* Cd3SnSe4 (I-42m): DFT-HSE06 cell volume (16 atoms) 499.4 Å³, volume per atom 31.21 Å³
* chalcopyrite CuTlS₂: DFT-PBE volume of the unit cell (16 atoms) 368.8 Å³
* Ca5Al2As2S5 (P3m1): DFT-r2SCAN unit cell volume (14 atoms) 324.2 Å³
* Ag4Be8Si3O16 (P-3m1): DFT-HSE06 unit cell volume (31 atoms) 273.1 Å³
* SrAs₂Se₃S (P1): PET-OMAD-S (machine-learned potential) unit-cell volume (Z = 1) 191.5 Å³
* Al₂Cs₂P₂S (C2/m): DFT (LDA) cell volume V 369.0 Å³, number of atoms in the cell 14
* ordered In₀.₅Ga₀.₅Bi (R3m): SevenNet-0 (machine-learned potential) volume of the conventional unit cell (hexagonal axes) 442.6 Å³, number of atoms in the cell 12, volume per atom 36.88 Å³
* Nb₃ScO₆ (P6₃22): DFT-r2SCAN unit cell volume 237.6 Å³, number of formula units Z 2
* CoPdNi3 (Cm): PET-OMat-S (machine-learned potential) unit cell volume (Z = 2) 118.4 Å³
* cadmium pyroantimonate (C2/m): DFT-PBEsol unit cell volume 353.2 Å³, number of atoms in the cell 22
* Ni₄Co₂FeMn (Pmm2): DFT-PBEsol unit cell volume (Z = 1) 85.40 Å³, volume per atom 10.68 Å³
* Zn₃SeTe₂ (Immm): DFT-PBEsol volume of the conventional unit cell (12 atoms) 255.2 Å³
* lanthanum hafnate (C2/m): r2SCAN+D3(BJ)-ATM volume of the conventional unit cell (Z = 2) 394.5 Å³, volume per atom 17.93 Å³
* FeNi (P6̄m2): r2SCAN+rVV10 unit-cell volume (2 atoms) 22.04 Å³
* Sr2AuH3 (P-3m1): DFT-HSE06 volume of the unit cell 110.8 Å³, number of atoms in the cell 6
* CuKCs₄O₂S (P4/mmm): DFT-PBEsol unit-cell volume (9 atoms) 294.1 Å³, volume per atom 32.68 Å³
* MoBiSbSe₅ (P1): r2SCAN+rVV10 volume of the unit cell (80 atoms) 2194 Å³, volume per atom 27.43 Å³
* niobium disulfide (R3̄m): r2SCAN+D3(BJ) cell volume V (hexagonal axes, Z = 3) 177.3 Å³, volume per atom 19.70 Å³
* KO₃Br (R3m): DFT-r2SCAN unit cell volume (hexagonal axes, 15 atoms) 251.8 Å³
* Na2HgGeTe4 (I-42m): DFT-HSE06 unit-cell volume (Z = 2) 486.4 Å³
* MoW₄Nb (C2/m): DFT-r2SCAN cell volume V 193.8 Å³, number of atoms in the cell 12, volume per atom 16.15 Å³
* CdLa₂O₂Se₂ (P4₂/nmc): DFT-PBE volume of the unit cell 316.4 Å³, number of formula units Z 2
* Ga3AlP4 (P-4m2): DFT-r2SCAN volume of the unit cell (8 atoms) 162.4 Å³
* PbTa₈ (I4/mmm): DFT-r2SCAN conventional cell volume (18 atoms) 336.4 Å³